DFT results

According to r2SCAN+U, Ba₄Mn₃O₁₀B in Amm2 (at 300 kelvin) has a median free path ℓ of the phonons that carry heat of 2.4 nm, a median group velocity vg of the heat carriers of 2.3 km/s and a median relaxation time of heat-carrying phonons of 1.1 ps.
At the GGA-PBEsol level, WBi₂O₆ in Aea2 (remark: doubtful: two programs disagree under PBEsol) shows a calculated direct gap Eg,dir of 1.965 eV.
At the r²SCAN level, MnPtS2 in R-3m (remark: doubtful: it relaxed to a cell whose proportions differ from the given one's by over 8%) shows a DOS within ~0.2 eV of EF of 0.536 states/eV per atom, a mean Fermi velocity ⟨vF⟩ of 3.587 10⁵ m/s, a spin polarization near EF of 9.70 % and a maximum local spin moment of 3.433 Bohr magnetons.
According to r²SCAN, Al₃₉Ti₁₉Zr₂ in Pmm2 has a shear modulus of 86 GPa and a modulus of elasticity in tension of 208 GPa.
At the r2SCAN+rVV10 and r2SCAN level, CsCd4As3 in P4/mmm shows a Froehlich coupling parameter of the electron polaron of 0.403, a conduction-band polaron binding energy of 7.3 meV, a Fröhlich α (holes) of 0.777, an Eb (hole polaron) of 15 meV and an effective longitudinal optical phonon frequency of 18 meV.
At the r²SCAN level, Ba2Sn3Ge2 in C2/m shows a volume of 32 Å³ per atom.
According to GGA-PBEsol, PdNiRu₂P₂ in P4̄m2 has a frequency of the highest optical mode at Γ in the computed cell of 457.9 1/cm and a ΔE_mix vs. F4̄3m RuPdP and F4̄3m RuNiP of 17.23 meV/atom.
At the r2SCAN+U level, NiGeF6 in R-3 (at 600 K) shows an upper cut-off frequency enclosing 50% of the integrated spectral thermal conductivity κ(ω) of 70 1/cm and an upper cut-off frequency enclosing 90% of the integrated spectral thermal conductivity κ(ω) of 174 1/cm.
According to GGA-PBEsol, ZnSiPBi in I212121 has a G_VRH of 30.06 GPa, an E_VRH of 77.72 GPa, a VRH Poisson's ratio of 0.292, a longitudinal acoustic velocity (polycrystalline average) of 4.192 km/s, a transverse elastic wave velocity in the polycrystal of 2.270 km/s and a ΘD (elastic) of 262.5 K.
At the r2SCAN+U+rVV10 level, MnTl₂KCl₆ in P1̄ shows a volume of 28 Å³ per atom.
At the GGA-PBEsol level, Cs₃PS₃ in R3m shows a lowest optical-branch frequency at the BZ center (negative for an imaginary mode) of 41.99 1/cm, an ε∞ (isotropic average) of 4.188, a zero-frequency electronic refractive index (directional average) of 2.046 and an extraordinary minus ordinary refractive index of -0.082.
At the r²SCAN level, In₃Hf₅ in P4/mmm shows a first-neighbor distance r(Hf–Hf) of 3.08 Å, a first-neighbor distance r(Hf–In) of 3.11 Å and a first-neighbor distance r(In–In) of 3.11 Å.